Computed values

compound, symmetry, theory, unit cell volume (18 atoms) [Å³], volume per atom [Å³]
Au2Ag6Sb, #71, PBEsol, 317.3, 17.63